Calculated properties

Mg2NbMoO6 (R3) by r2SCAN+U => rms displacement at 298 K (O, c) 0.077 Å, rms displacement at 298 K (O, perpendicular to c) 0.071 Å
MgAl2O4 (P3m1) by DFT-r2SCAN => rms displacement at 298 K (Mg, c) 0.063 Å, rms displacement at 298 K (Mg, perpendicular to c) 0.064 Å, rms displacement at 298 K (Al, c) 0.058 Å, rms displacement at 298 K (Al, perpendicular to c) 0.057 Å, rms displacement at 298 K (O, c) 0.062 Å, rms displacement at 298 K (O, perpendicular to c) 0.062 Å
silinaite (NaLiSi2O5·2H2O) by DFT-r2SCAN => rms displacement at 298 K (H, a) 0.158 Å, rms displacement at 298 K (H, b) 0.192 Å, rms displacement at 298 K (H, c) 0.181 Å, rms displacement at 298 K (Si, a) 0.077 Å, rms displacement at 298 K (Si, b) 0.076 Å, rms displacement at 298 K (Si, c) 0.071 Å
CaSnWO6 (P-31c) by DFT-r2SCAN => rms displacement at 298 K (O, c) 0.093 Å, rms displacement at 298 K (O, perpendicular to c) 0.088 Å